First-principles data

At the r2SCAN meta-GGA level, Cu7S4 in P1 shows a conventional cell volume of 171.6 Å³ and a number of atoms in the cell of 11.

According to DFT (PBE), Cd10Co2Nd in Cmcm has a unit-cell volume of 1085 Å³, a number of formula units Z of 4 and a volume per atom of 20.86 Å³.

At the DFT-LDA level, Al5GaN5Sb in R3 shows a unit cell volume (hexagonal axes, 36 atoms) of 450.7 Å³ and a volume per atom of 12.52 Å³.

At the MACE-MPA-0 (machine-learned potential) level, Al2YLaO6 in P4/mmm shows a unit cell volume (10 atoms) of 106.9 Å³ and a volume per atom of 10.69 Å³.

At the AM05 level, ZnMoNb2 in P4/mmm shows a unit cell volume (4 atoms) of 64.35 Å³.

According to r2SCAN+rVV10, LiF2 in Pnnm has a cell volume (6 atoms) of 56.16 Å³ and a volume per atom of 9.360 Å³.

At the r2SCAN meta-GGA level, Rb2AsPSe6 in Imm2 shows a conventional cell volume (Z = 2) of 648.2 Å³ and a volume per atom of 32.41 Å³.

At the DFT (PBEsol) level, Zn2SrCs2Se4 in C2/m shows a volume of the unit cell (18 atoms) of 539.6 Å³ and a volume per atom of 29.98 Å³.